We ran MACE-MPA-0 (machine-learned potential) on Cu$_{2}$CdSnSeTe$_{3}$ (space group Ama2) and found that its shear modulus (Hill average) is 15.07 GPa, its Young's modulus (Hill average) is 40.38 GPa, its highest zone-centre vibration of the computed cell is 184.1 cm⁻¹, its energy relative to the Cm order is 6.005 meV/atom, its Poisson's ratio (Hill average) is 0.340 and its longitudinal speed of sound in a polycrystal is 3.296 km/s. When ordered InGaS$_{2.5}$Se$_{0.5}$ (space group C2) is calculated with DFT-PBEsol, the shear modulus (Hill average) is 24.45 GPa, the Young's modulus (Hill average) is 66.66 GPa, the Poisson's ratio (Hill average) is 0.363, the longitudinal speed of sound in a polycrystal is 4.803 km/s, the transverse speed of sound in a polycrystal is 2.227 km/s and the elastic Debye temperature is 272.9 K. We ran rev-vdW-DF2 on GeSb$_{4}$S$_{7}$ (space group P$\bar{3}$m1) and found that its shear modulus (Hill average) is 26.05 GPa, its Young's modulus (Hill average) is 64.01 GPa, its elastic constant C11 is 101.2 GPa, its elastic constant C12 is 27.69 GPa and its elastic constant C13 is 21.20 GPa. We ran MACE-MPA-0 (machine-learned potential) on TlHBr2 (space group I4/mcm) and found that its shear modulus (Hill average) is 6.07 GPa, its Young's modulus (Hill average) is 16.09 GPa, its elastic constant C11 is 24.47 GPa, its elastic constant C12 is 17.72 GPa, its elastic constant C13 is 10.48 GPa and its elastic constant C33 is 17.57 GPa. When Nb6CoRh (space group P-4m2) (2 + 2 superlattice) is calculated with SevenNet-0 (machine-learned potential), the shear modulus (Hill average) is 48.24 GPa, the Young's modulus (Hill average) is 134.0 GPa, the Poisson's ratio (Hill average) is 0.389, the longitudinal speed of sound in a polycrystal is 5.492 km/s, the transverse speed of sound in a polycrystal is 2.340 km/s and the elastic Debye temperature is 306.6 K. When Ag$_{3}$AuSe$_{2}$ (silver gold selenide) (space group R32) is calculated with PET-MAD-S 1.6 (machine-learned potential), the shear modulus (Hill average) is 7.40 GPa, the Young's modulus (Hill average) is 21.14 GPa, the elastic constant C11 is 52.60 GPa, the elastic constant C12 is 40.73 GPa, the elastic constant C13 is 39.23 GPa and the elastic constant C33 is 139.1 GPa. When Hf7Ru (space group I4/mmm) is calculated with MACE-MPA-0 (machine-learned potential) (remark: doubtful: it relaxed to a cell whose proportions differ from the given one's by over 8%), the shear modulus (Hill average) is 28.17 GPa, the Young's modulus (Hill average) is 78.36 GPa, the elastic constant C11 is 154.6 GPa, the elastic constant C12 is 93.82 GPa, the elastic constant C13 is 109.0 GPa and the elastic constant C33 is 143.8 GPa. We ran DFT-PBEsol on NaLi$_{5}$Cl$_{3}$Br$_{3}$ (space group P1) and found that its shear modulus (Hill average) is 5.57 GPa, its Young's modulus (Hill average) is 15.37 GPa, its highest zone-centre vibration of the computed cell is 367.9 cm⁻¹, its energy of mixing from Li2ClBr and Na2ClBr in the P-4m2 structure is 4.559 meV/atom, its Poisson's ratio (Hill average) is 0.381 and its longitudinal speed of sound in a polycrystal is 3.497 km/s. When Pb$_{3}$Sn$_{3}$S$_{2}$Se$_{4}$ (space group P$\bar{3}$m1) is calculated with DFT-PBEsol, the shear modulus (Hill average) is 31.60 GPa, the Young's modulus (Hill average) is 79.93 GPa, the elastic constant C11 is 96.72 GPa, the elastic constant C12 is 28.54 GPa, the elastic constant C13 is 44.33 GPa and the elastic constant C33 is 81.67 GPa. When Co$_{7}$LiCu$_{4}$ intermetallic (space group Pmm2) is calculated with SevenNet-0 (machine-learned potential), the shear modulus (Hill average) is 48.67 GPa, the Young's modulus (Hill average) is 131.1 GPa, the Poisson's ratio (Hill average) is 0.346, the longitudinal speed of sound in a polycrystal is 4.994 km/s, the transverse speed of sound in a polycrystal is 2.421 km/s and the elastic Debye temperature is 361.8 K. We ran MACE-MPA-0 (machine-learned potential) on SrBiO$_{3}$ (strontium bismuth oxide) (space group R$\bar{3}$) and found that its shear modulus (Hill average) is 39.31 GPa, its Young's modulus (Hill average) is 104.5 GPa, its elastic constant C11 is 185.4 GPa, its elastic constant C12 is 93.93 GPa, its elastic constant C13 is 64.03 GPa and its elastic constant C33 is 129.8 GPa. We ran SevenNet-0 (machine-learned potential) on MgSc2ZrO6 (space group R3) and found that its shear modulus (Hill average) is 69.59 GPa, its Young's modulus (Hill average) is 181.8 GPa, its elastic constant C11 is 267.7 GPa, its elastic constant C12 is 129.6 GPa, its elastic constant C13 is 101.6 GPa and its elastic constant C33 is 221.9 GPa.